At the DFT (r2SCAN) level, cubic Fe13Zn3 (Pm-3m) shows a largest atom-resolved magnetic moment of 2.81 μB, a magnetization of 2.04 T, an unsigned degree of spin polarisation at EF of 22 % and an energy advantage of parallel spin alignment over the best alternative arrangement of 131 meV per magnetic atom.

At the r2SCAN+rVV10 level, monoclinic TiVS4 (C2/m) shows a titanium 3d density of states at the Fermi energy per eV per titanium atom of 0.18, a vanadium 3d density of states at the Fermi energy per eV per vanadium atom of 0.92 and a sulfur 3p density of states at the Fermi energy per eV per sulfur atom of 0.16.

According to hybrid DFT (HSE06), monoclinic SrSnP (P21/m) (remark: doubtful) has a D(E) averaged from about 0.4 eV below to about 0.4 eV above EF of 0.289 states/eV per atom.

According to r2SCAN+rVV10, monoclinic Rb2Ag2BaI6 (C2/m) has an avg. Bader vol. (Rb) of 32.1 Å3, an avg. Bader vol. (Ag) of 24.8 Å3, an avg. Bader vol. (Ba) of 29.6 Å3 and an avg. Bader vol. (I) of 56.4 Å3.

At the r2SCAN+U level, triclinic V4O5F7 (P1) shows a Néel temperature of 37 K, a mean-field ordering temperature of 188 K, a Curie–Weiss temperature of 155 K, a magnon band width of 200 meV and a highest magnon speed of 5.2 km/s.

According to DFT (r2SCAN), monoclinic Cr4Si3 (C2/m) has a net spin moment of 0.39 Bohr magnetons per atom.

According to r2SCAN+rVV10, orthorhombic BiIr2O7 (Imma) (remark: the magnetic order is undecided) has a largest atom-resolved magnetic moment of 0.19 μB, a magnetization of 0.00 T, an unsigned degree of spin polarisation at EF of 0.00 % and an energy advantage of parallel spin alignment over the best alternative arrangement of -3 meV per magnetic atom.

At the r2SCAN+rVV10 level, monoclinic Ba2(C2O4)2·7H2O (C2/c) shows a second-order elastic constant C44 of 12.2 GPa, a second-order elastic constant C55 of 16.7 GPa, a second-order elastic constant C66 of 11.4 GPa, a second-order elastic constant C15 of 2.5 GPa, a second-order elastic constant C25 of -4.5 GPa and a second-order elastic constant C35 of 3.9 GPa.

According to r2SCAN+rVV10, the (001) surface of Ba2Zn (I4/mmm) (ending in Ba over Zn) has a perpendicular relaxation of the outermost barium atoms away from the slab's central plane of 0.04 Å.

At the DFT (r2SCAN) level, NpGa2 (P6/mmm) shows a number of 4p electrons per gallium atom in filled states of 2.1 and an EF-referenced center of mass of the occupied Ga 4p partial DOS of -2.55 eV.

At the r2SCAN+rVV10 level, monoclinic Hg2PaF7 (Cc) shows a calculated minimum direct band gap with spin-orbit coupling of 2.45 eV.

According to r2SCAN+U, MgCo3O(PO4)3 (P-1) has an energy above the hull (EAH) of 78 meV atom⁻¹ and a mass density of 3.73 g/cm^3.

At the r2SCAN+rVV10 level, a (03-1)-oriented triclinic C3H3O3N7 surface (P-1) shows a surface formation energy of 0.15 J/m².

At the DFT (LDA) level, cubic Sr3Ni4In4 (I-43m) shows a mass density of 6.84 g/cm^3, an energy relative to competing phases of -4 meV atom⁻¹ and a D(EF) of 0.63 per eV per atom.

At the r2SCAN+D4 level, rhombohedral Zn3Al2Se6 (R3) shows a me* of 0.17 m₀.

At the DFT (r2SCAN) level, tetragonal Ni2CuAl (P4/mmm) shows a reflectivity for light of wavelength 450 nm of 54 %, a reflectivity for light of wavelength 550 nm of 59 %, a reflectivity for light of wavelength 633 nm of 63 % and a reflectivity for light of wavelength 650 nm of 64 %.